{"formula": "AgNiTe₂", "sg": "R3̄m, rhombohedral", "xc": "r²SCAN", "volume per atom [Å3/atom]": 21.8}
{"formula": "carbon dioxide", "sg": "P4₂/mnm, tetragonal", "xc": "r2SCAN+rVV10 shifted to the HSE06 gap", "E_onset (direct absorption, α = 1/μm) [eV]": 9.29, "theoretical optical absorption onset relative to E_g [eV]": 0.86, "E_onset (direct absorption, α = 10/μm) [eV]": 9.91, "α at 589 nm (direct transitions only) [per μm]": 0.00, "ideal PCE at 0.5 μm absorber thickness (direct transitions only) [%]": 0.0}
{"formula": "Cd₃MgZn₂Se₅Te", "sg": "Cm, monoclinic", "xc": "HSE06", "volume per atom [Å3/atom]": 27.5}
{"formula": "BaPF", "sg": "Cmcm, orthorhombic", "xc": "r²SCAN", "shortest P–P distance [Å]": 2.29, "d_NN(Ba–F) [Å]": 2.62}
{"formula": "InAlS₃", "sg": "R3m, rhombohedral", "xc": "PET-OMat-S+D3(BJ) (machine-learned potential)", "E_f [eV atom⁻¹]": -0.89}
{"formula": "GeO(SeO3)", "sg": "Pnma", "xc": "r2SCAN+D4", "E_f [eV atom⁻¹]": -1.26}
{"formula": "C₁₂H₁₂BiI₃N₂", "sg": "P1̄, triclinic", "xc": "r2SCAN+rVV10", "mean Bader effective charge Q_B of N [e]": -1.37, "mean Bader effective charge Q_B of H [e]": 0.07, "mean Bader effective charge Q_B of C [e]": 0.17, "mean Bader effective charge Q_B of Bi [e]": 1.38, "mean Bader effective charge Q_B of I [e]": -0.49}
{"formula": "Ti₂In₃", "sg": "P4/m, tetragonal", "xc": "mBEEF", "theoretical band gap [eV]": 0.00}
{"formula": "BaPd2BiAs", "sg": "P21/m", "xc": "r²SCAN", "stiffness coefficient c46 [GPa]": -9.9}
{"formula": "Ag₂PbSe₂O₈", "sg": "R3̄m, rhombohedral", "xc": "r²SCAN", "lowest optical-branch frequency at the BZ center (negative for an imaginary mode) [cm⁻¹]": -105.3, "mean electronic dielectric constant ε_∞": 3.983, "long-wavelength refractive index n_∞ averaged over polarisation directions": 1.996, "optical anisotropy Δn (n_e − n_o)": 0.012}
{"formula": "CuPt-type InGaAs₂", "xc": "r2SCAN+rVV10", "shear modulus μ [GPa]": 35.5, "Young modulus [GPa]": 90.2, "Poisson ratio": 0.27, "crystallographic density D_x [g/cm^3]": 5.49, "bulk modulus [GPa]": 65.4, "universal anisotropy index A^U": 0.54}
{"formula": "(0 0 1)-oriented Ba₂TaN₃ surface", "sg": "C2/c, monoclinic", "case": "top layer N, then Ba, from the bulk band edges", "xc": "r²SCAN", "surface ionisation energy [eV]": 3.96}
{"formula": "MgIn₁₂Sn₃", "sg": "P4/mmm, tetragonal", "xc": "r²SCAN", "ρ × λ (worst axis) [×10⁻¹⁶ Ω m²]": 13.3}
{"formula": "InAl₃N₄", "sg": "R3m, rhombohedral", "xc": "PBEsol", "volume per atom [Å3/atom]": 11.7}
{"formula": "VB2 on ZnTe(001)", "xc": "r2SCAN with HSE06 band edges", "remark": "this method failed its lab check", "n-type Schottky barrier height [eV]": 1.51, "p-type Schottky barrier height [eV]": 0.45}
{"formula": "SrCl₂·2H₂O", "sg": "C2/c, monoclinic", "xc": "r2SCAN+rVV10", "effective mass m_n* for electrons 5° away from the a axis [m0]": 0.40, "effective mass of electrons at an angle of 5° to the normal of the ab plane [m0]": 0.41, "m_e*[010] [m0]": 0.42}